We ran r2SCAN on olivine-type NaSmGeO4 (evaluated at temperature T = 300 K) and found that its lattice component of thermal conductivity (κl) is 3.5 W/m-K, its lattice thermal conductivity without isotope scattering is 3.6 W/m-K, its κ_lat (grain size 100 nm) is 2.5 W/m-K, its thermal diffusivity α (lattice only) is 1.6 mm²/s, its CV/V is 2.24 MJ/(m³ K) and its heat-capacity-weighted anharmonic linewidth-to-frequency ratio in percent is 2.4.
When Ca11(CN2)2N6 (space group P42/mnm, No. 136) (evaluated at temperature T = 300 K) is calculated with r2SCAN, the LTC along the c-axis is 3.4 W/m-K.
We ran r2SCAN on Ca3In2P4 (space group Pnnm, No. 58) (evaluated at temperature T = 300 K) and found that its lattice component of thermal conductivity (κl) is 1.9 W/m-K, its lattice thermal conductivity without isotope scattering is 1.9 W/m-K, its κ_lat (grain size 100 nm) is 1.3 W/m-K, its thermal diffusivity α (lattice only) is 1.2 mm²/s, its CV/V is 1.60 MJ/(m³ K) and its heat-capacity-weighted anharmonic linewidth-to-frequency ratio in percent is 3.0.
When kesterite AgCuZnSnSe4 (evaluated at temperature T = 300 K) is calculated with r2SCAN+rVV10, the κL along a is 1.9 W/m-K, the b-axis lattice thermal conductivity is 1.9 W/m-K and the LTC along the c-axis is 1.9 W/m-K.
We ran r2SCAN on Ta4AlC3 (space group P63/mmc) (at 600 K) (remark: metallic, and in good metals electrons carry most of the heat; by r2SCAN, their part is 15 W/(m K) at 300 K; the lattice part leaves out scattering by electrons, so may be too high) and found that its lattice component of thermal conductivity (κl) is 15 W/m-K, its lattice thermal conductivity without isotope scattering is 15 W/m-K, its κ_lat (grain size 100 nm) is 10 W/m-K, its thermal diffusivity α (lattice only) is 5.1 mm²/s, its CV/V is 3.00 MJ/(m³ K) and its heat-capacity-weighted anharmonic linewidth-to-frequency ratio in percent is 0.84.
When SmMnSbO (space group P4/nmm, No. 129) (evaluated at temperature T = 300 K) is calculated with r2SCAN, the κL along a is 7.4 W/m-K, the b-axis lattice thermal conductivity is 7.4 W/m-K and the LTC along the c-axis is 2.9 W/m-K.
We ran r2SCAN+rVV10 on Ag3TaS4 (space group P-43m, No. 215) (evaluated at temperature T = 300 K) and found that its lattice component of thermal conductivity (κl) is 1.7 W/m-K, its lattice thermal conductivity without isotope scattering is 1.7 W/m-K, its κ_lat (grain size 100 nm) is 1.0 W/m-K, its thermal diffusivity α (lattice only) is 1.2 mm²/s, its CV/V is 1.40 MJ/(m³ K) and its heat-capacity-weighted anharmonic linewidth-to-frequency ratio in percent is 5.0.
We ran r2SCAN on Sr2CaO3 (space group Fddd, No. 70) (evaluated at temperature T = 600 K) and found that its lattice component of thermal conductivity (κl) is 3.1 W/m-K, its lattice thermal conductivity without isotope scattering is 3.1 W/m-K, its κ_lat (grain size 100 nm) is 2.2 W/m-K, its thermal diffusivity α (lattice only) is 1.3 mm²/s, its CV/V is 2.50 MJ/(m³ K) and its heat-capacity-weighted anharmonic linewidth-to-frequency ratio in percent is 6.9.
When Y4OsBr4 (space group C2/c) (at 300 K) is calculated with r2SCAN+rVV10, the lattice component of thermal conductivity (κl) is 1.7 W/m-K, the lattice thermal conductivity without isotope scattering is 1.7 W/m-K, the κ_lat (grain size 100 nm) is 1.3 W/m-K, the thermal diffusivity α (lattice only) is 1.2 mm²/s, the CV/V is 1.41 MJ/(m³ K) and the heat-capacity-weighted anharmonic linewidth-to-frequency ratio in percent is 1.8.
When CoAuF6 (space group P-1, No. 2) (evaluated at temperature T = 300 K) is calculated with r2SCAN+U+rVV10, the lattice component of thermal conductivity (κl) is 3.1 W/m-K, the lattice thermal conductivity without isotope scattering is 3.1 W/m-K, the κ_lat (grain size 100 nm) is 2.5 W/m-K, the thermal diffusivity α (lattice only) is 1.2 mm²/s, the CV/V is 2.63 MJ/(m³ K) and the heat-capacity-weighted anharmonic linewidth-to-frequency ratio in percent is 4.2.
When BaLa2IrO6(O2) (space group P2/m, No. 10) (evaluated at temperature T = 300 K) is calculated with r2SCAN, the κL along a is 3.0 W/m-K, the b-axis lattice thermal conductivity is 3.8 W/m-K and the LTC along the c-axis is 2.5 W/m-K.
We ran r2SCAN on X1-thulium monosilicate (evaluated at temperature T = 600 K) and found that its κL along a is 1.6 W/m-K, its b-axis lattice thermal conductivity is 2.5 W/m-K and its LTC along the c-axis is 2.4 W/m-K.
When AlPSe (space group C2/m, No. 12) (evaluated at temperature T = 300 K) is calculated with r2SCAN+rVV10, the κL along a is 2.5 W/m-K, the b-axis lattice thermal conductivity is 26 W/m-K and the LTC along the c-axis is 7.5 W/m-K.
When Cu2HgSnSe4 (space group Pmn21, No. 31) (evaluated at temperature T = 300 K) is calculated with r2SCAN+rVV10, the κL along a is 1.8 W/m-K, the b-axis lattice thermal conductivity is 1.5 W/m-K and the LTC along the c-axis is 1.7 W/m-K.
When MgZnPdO4 (space group Imma) (at 300 K) is calculated with r2SCAN, the lattice component of thermal conductivity (κl) is 27 W/m-K, the lattice thermal conductivity without isotope scattering is 27 W/m-K, the κ_lat (grain size 100 nm) is 11 W/m-K, the thermal diffusivity α (lattice only) is 9.4 mm²/s, the CV/V is 2.83 MJ/(m³ K) and the heat-capacity-weighted anharmonic linewidth-to-frequency ratio in percent is 0.82.
We ran r2SCAN+U on orthoferrite TmFeO3 (evaluated at temperature T = 300 K) and found that its κL along a is 5.1 W/m-K, its b-axis lattice thermal conductivity is 4.6 W/m-K and its LTC along the c-axis is 5.2 W/m-K.
We ran r2SCAN on AgBi2RhO6 (space group R3, No. 146) (evaluated at temperature T = 300 K) and found that its lattice component of thermal conductivity (κl) is 1.2 W/m-K, its lattice thermal conductivity without isotope scattering is 1.2 W/m-K, its κ_lat (grain size 100 nm) is 1.1 W/m-K, its thermal diffusivity α (lattice only) is 0.51 mm²/s, its CV/V is 2.46 MJ/(m³ K) and its heat-capacity-weighted anharmonic linewidth-to-frequency ratio in percent is 5.0.
We ran r2SCAN on Ga5P3Se2S (space group Pmm2, No. 25) (evaluated at temperature T = 300 K) and found that its lattice component of thermal conductivity (κl) is 17 W/m-K, its lattice thermal conductivity without isotope scattering is 18 W/m-K, its κ_lat (grain size 100 nm) is 7.3 W/m-K, its thermal diffusivity α (lattice only) is 9.9 mm²/s, its CV/V is 1.69 MJ/(m³ K) and its heat-capacity-weighted anharmonic linewidth-to-frequency ratio in percent is 0.65.
When Ti7NbN8 (space group Fm-3m) (at 600 K) is calculated with r2SCAN (remark: metallic, and in good metals electrons carry most of the heat; by r2SCAN, their part is 27 W/(m K) at 300 K; the lattice part leaves out scattering by electrons, so may be too high), the lattice component of thermal conductivity (κl) is 14 W/m-K, the lattice thermal conductivity without isotope scattering is 14 W/m-K, the κ_lat (grain size 100 nm) is 7.6 W/m-K, the thermal diffusivity α (lattice only) is 3.4 mm²/s, the CV/V is 3.97 MJ/(m³ K) and the heat-capacity-weighted anharmonic linewidth-to-frequency ratio in percent is 3.1.
We ran r2SCAN on Al2Sn(BO3)2F2 (space group I41/amd, No. 141) (evaluated at temperature T = 300 K) and found that its lattice component of thermal conductivity (κl) is 4.0 W/m-K, its lattice thermal conductivity without isotope scattering is 4.0 W/m-K, its κ_lat (grain size 100 nm) is 2.6 W/m-K, its thermal diffusivity α (lattice only) is 2.1 mm²/s, its CV/V is 1.88 MJ/(m³ K) and its heat-capacity-weighted anharmonic linewidth-to-frequency ratio in percent is 1.2.
We ran r2SCAN+rVV10 on Sr2Ca3Sb4 (space group P21/c) (at 300 K) and found that its lattice component of thermal conductivity (κl) is 0.86 W/m-K, its lattice thermal conductivity without isotope scattering is 0.86 W/m-K, its κ_lat (grain size 100 nm) is 0.69 W/m-K, its thermal diffusivity α (lattice only) is 0.68 mm²/s, its CV/V is 1.26 MJ/(m³ K) and its heat-capacity-weighted anharmonic linewidth-to-frequency ratio in percent is 2.2.
We ran r2SCAN on RhTaO4 (space group I41md, No. 109) (evaluated at temperature T = 600 K) and found that its lattice component of thermal conductivity (κl) is 7.0 W/m-K, its lattice thermal conductivity without isotope scattering is 7.0 W/m-K, its κ_lat (grain size 100 nm) is 4.8 W/m-K, its thermal diffusivity α (lattice only) is 2.1 mm²/s, its CV/V is 3.38 MJ/(m³ K) and its heat-capacity-weighted anharmonic linewidth-to-frequency ratio in percent is 2.5.
We ran r2SCAN+rVV10 on BaSrMnS3 (space group Pnma) (at 600 K) and found that its κL along a is 0.73 W/m-K, its b-axis lattice thermal conductivity is 1.4 W/m-K and its LTC along the c-axis is 0.77 W/m-K.
When barium zinc divanadate (space group P21/c, No. 14) (evaluated at temperature T = 300 K) is calculated with r2SCAN, the κL along a is 1.2 W/m-K, the b-axis lattice thermal conductivity is 0.74 W/m-K and the LTC along the c-axis is 0.85 W/m-K.
When MgCoSiO4 (space group Pnma, No. 62) (evaluated at temperature T = 300 K) is calculated with r2SCAN+U, the κL along a is 5.3 W/m-K, the b-axis lattice thermal conductivity is 8.9 W/m-K and the LTC along the c-axis is 10 W/m-K.
We ran r2SCAN on K2LiAlP2 (space group Ibam, No. 72) (evaluated at temperature T = 300 K) and found that its κL along a is 4.3 W/m-K, its b-axis lattice thermal conductivity is 2.0 W/m-K and its LTC along the c-axis is 5.8 W/m-K.
We ran r2SCAN on BaSc2(P2O7)2 (space group P-1, No. 2) (evaluated at temperature T = 300 K) and found that its lattice component of thermal conductivity (κl) is 2.4 W/m-K, its lattice thermal conductivity without isotope scattering is 2.4 W/m-K, its κ_lat (grain size 100 nm) is 2.0 W/m-K, its thermal diffusivity α (lattice only) is 1.3 mm²/s, its CV/V is 1.86 MJ/(m³ K) and its heat-capacity-weighted anharmonic linewidth-to-frequency ratio in percent is 2.0.
We ran r2SCAN on Ru4Si3 (space group Pnma, No. 62) (evaluated at temperature T = 300 K) (remark: metallic, and in good metals electrons carry most of the heat; the lattice part leaves out scattering by electrons, so may be too high) and found that its lattice component of thermal conductivity (κl) is 3.4 W/m-K, its lattice thermal conductivity without isotope scattering is 3.4 W/m-K, its κ_lat (grain size 100 nm) is 2.7 W/m-K, its thermal diffusivity α (lattice only) is 1.2 mm²/s, its CV/V is 2.90 MJ/(m³ K) and its heat-capacity-weighted anharmonic linewidth-to-frequency ratio in percent is 2.4.
When PtSc6O12 (space group R-3, No. 148) (evaluated at temperature T = 300 K) is calculated with r2SCAN, the lattice component of thermal conductivity (κl) is 4.4 W/m-K, the lattice thermal conductivity without isotope scattering is 4.4 W/m-K, the κ_lat (grain size 100 nm) is 3.3 W/m-K, the thermal diffusivity α (lattice only) is 1.6 mm²/s, the CV/V is 2.80 MJ/(m³ K) and the heat-capacity-weighted anharmonic linewidth-to-frequency ratio in percent is 3.0.
We ran r2SCAN+rVV10 on CsHoS2 (space group R-3m, No. 166) (evaluated at temperature T = 600 K) and found that its κL along a is 2.1 W/m-K, its b-axis lattice thermal conductivity is 2.1 W/m-K and its LTC along the c-axis is 1.4 W/m-K.
When Mn2GeS4 (space group Pnma, No. 62) (evaluated at temperature T = 300 K) is calculated with r2SCAN, the lattice component of thermal conductivity (κl) is 2.4 W/m-K, the lattice thermal conductivity without isotope scattering is 2.4 W/m-K, the κ_lat (grain size 100 nm) is 1.6 W/m-K, the thermal diffusivity α (lattice only) is 1.3 mm²/s, the CV/V is 1.86 MJ/(m³ K) and the heat-capacity-weighted anharmonic linewidth-to-frequency ratio in percent is 3.1.
We ran r2SCAN on HoSF (space group P4/nmm, No. 129) (evaluated at temperature T = 600 K) and found that its κL along a is 2.7 W/m-K, its b-axis lattice thermal conductivity is 2.7 W/m-K and its LTC along the c-axis is 2.1 W/m-K.